Computed values

Compound, Symmetry, Method, Remark, Result
EuZnPBr, R3̄m, r²SCAN+rVV10, the magnetic order is undecided, magnetic moment per formula unit 6.99 μB
Rh₃Sn, I4/mmm, r²SCAN, -, magnetic moment per formula unit 0.87 μB
Heusler ThAu₂In, -, r²SCAN, -, total spin moment 0.00 μB per formula unit
Mn₂IrN, P6̄m2, r²SCAN, -, total magnetization per formula unit 0.00 μ_B
CaLuAgTe₃, P2₁/m, r²SCAN+rVV10, -, magnetic moment 0.00 μB per formula unit
Sc₃ZrN₃, C2/m, r²SCAN, -, total magnetic moment 0.00 μB/formula unit
KNaPtSiTe₄, I4/mcm, r²SCAN+rVV10, -, net magnetic moment 0.00 μB/formula unit
Sc₄Se₃S₂, C2/m, r²SCAN+rVV10, -, net moment 0.00 μB/formula unit
Ni₄Cu₃In, Pmma, r²SCAN, -, net moment 0.27 μB/formula unit
Mn₂CoMoO₆, R3, r²SCAN, other calculations of this phase find no net moment, total magnetization per formula unit 13.0 μ_B
Ca₄Ce₃PuN₈, R3̄m, r²SCAN, -, total magnetization per formula unit 4.0 μ_B
rock-salt ZrC, Fm3̄m, r²SCAN, -, total magnetic moment 0.00 μB per formula unit